With r²SCAN+D3(BJ), we obtain for InGaSe2 (Imm2, no. 44) a cell volume V of 864.3 Å³ and a number of formula units Z of 8. Calculations on SrAgSF (P4/nmm, no. 129) with r2SCAN yield a cell volume V (8 atoms) of 150.9 Å³. Calculations on RbNaCdTe2 (I-4m2, no. 119) with r2SCAN yield a cell volume V (Z = 2) of 351.2 Å³. With r2SCAN, we obtain for SnSi2 (I4/mmm, no. 139) a cell volume V (Z = 2) of 117.9 Å³. With PBEsol, we obtain for TiW2 (P-3m1) a cell volume V (3 atoms) of 46.82 Å³. With r2SCAN, we obtain for Mn2VGe (Fm-3m, no. 225) a cell volume V of 223.0 Å³ and a number of formula units Z of 4. Calculations on MoFe2Al (I4/mmm, no. 139) with PBE yield a cell volume V (8 atoms) of 101.9 Å³. With SevenNet-l3i5 (machine-learned potential), we obtain for Pd5Hf (Cmmm) a cell volume V of 192.0 Å³, a number of atoms in the cell of 12 and a volume per atom of 16.00 Å³. With r2SCAN, we obtain for SrGa3 (P63/mmc, no. 194) a cell volume V (8 atoms) of 185.9 Å³. With PBE, we obtain for Ge2Bi2Te5 (Cm, no. 8) a cell volume V of 613.0 Å³ and a number of atoms in the cell of 18. With rSCAN, we obtain for InNO2 (P3121) a cell volume V of 184.1 Å³ and a number of atoms in the cell of 12. Calculations on Hf2In5 (P4/mbm, no. 127) with PBEsol yield a cell volume V of 316.8 Å³ and a number of formula units Z of 2. Calculations on cadmium chloride (P-3m1, no. 164) with PBE+D3(BJ) yield a cell volume V of 74.71 Å³ and a number of formula units Z of 1. Calculations on W3MoSe8 (Pmm2, no. 25) with rev-vdW-DF2 yield a cell volume V of 247.1 Å³ and a number of atoms in the cell of 12. Calculations on Ru2VO5 (I41/amd, no. 141) with r²SCAN+U yield a cell volume V of 394.2 Å³, a number of formula units Z of 4 and a volume per atom of 12.32 Å³. With r²SCAN+rVV10, we obtain for YSbOSe2 (P4/nmm, no. 129) a cell volume V (10 atoms) of 223.1 Å³. With r2SCAN, we obtain for TaNi3Si5 (Imm2, no. 44) a cell volume V of 249.0 Å³ and a number of formula units Z of 2. With PBEsol, we obtain for indium tantalate (C2/m, no. 12) a cell volume V of 342.5 Å³ and a number of formula units Z of 4. Calculations on titanium dioxide (P42/nmc, no. 137) with BLYP yield a cell volume V (6 atoms) of 64.44 Å³. Calculations on HgTl4S2 (P-1) with PET-MAD-S 1.6+D3(BJ) (machine-learned potential) yield a cell volume V of 225.7 Å³ and a number of atoms in the cell of 7. With r2SCAN, we obtain for Rh2HfSn (Fm-3m) a cell volume V of 268.8 Å³ and a number of formula units Z of 4. Calculations on yttrium oxybromide (P4/nmm, no. 129) with rev-vdW-DF2 yield a cell volume V (Z = 2) of 123.0 Å³ and a volume per atom of 20.50 Å³. With HSE06, we obtain for Cs2CaI4 (I4/mmm, no. 139) a cell volume V (Z = 2) of 734.5 Å³ and a volume per atom of 52.47 Å³. With vdW-DF2, we obtain for YPb2SbO6 (C2/m, no. 12) a cell volume V (20 atoms) of 309.8 Å³ and a volume per atom of 15.49 Å³. With r²SCAN+SOC, we obtain for MgPt2Al (I4/mmm, no. 139) a cell volume V (Z = 2) of 117.7 Å³. With PBEsol, we obtain for BaSrZr2O6 (Amm2, no. 38) a cell volume V of 287.8 Å³ and a number of formula units Z of 2. With PBEsol, we obtain for Ru2SnPb3 (Fmm2) a cell volume V of 498.6 Å³, a number of formula units Z of 4 and a volume per atom of 20.77 Å³. With r2SCAN, we obtain for NaGaF4 (C2/m) a cell volume V of 532.8 Å³ and a number of atoms in the cell of 36. Calculations on Ga6NP4As (P3m1, no. 156) with BEEF-vdW yield a cell volume V of 240.3 Å³ and a number of atoms in the cell of 12. With optPBE-vdW, we obtain for Al3Rh3NiPd2Zn3 (Imm2, no. 44) a cell volume V (Z = 2) of 330.3 Å³ and a volume per atom of 13.76 Å³. With r2SCAN, we obtain for InSnF3 (P212121, no. 19) a cell volume V of 402.4 Å³ and a number of formula units Z of 4. Calculations on Sr3NiCu2 (Cmcm, no. 63) with r2SCAN yield a cell volume V of 1462 Å³, a number of formula units Z of 8 and a volume per atom of 30.45 Å³.